DFT results

Crystal	Symmetry	Method	Remark	Result
AlB2-type yttrium diboride	-	DFT (PBEsol)	-	cell volume (Z = 1) 35.47 Å³
Bi4Tl2RbCsO8	#5	DFT-LDA	doubtful: it relaxed to a cell whose proportions differ from the given one's by over 8%	cell volume (32 atoms) 663.4 Å³
TcTiO4	#12	r²SCAN+U	-	cell volume 256.3 Å³; number of atoms in the cell 24
Fr2MnPo2	Ibam	r²SCAN+rVV10	-	cell volume (Z = 4) 945.6 Å³
SbSBr (antimony sulfide bromide)	#62	r²SCAN+rVV10	-	cell volume 321.5 Å³; number of formula units Z 4
TiHf5N6	#123	DFT (PBEsol)	-	cell volume 132.6 Å³; number of atoms in the cell 12; volume per atom 11.05 Å³
HgK4P2	#166	DFT (PBE)	-	cell volume (hexagonal axes) 770.3 Å³; number of formula units Z 3; volume per atom 36.68 Å³
Zn2MoO7Te	#4	vdW-DF-cx	-	cell volume (22 atoms) 308.2 Å³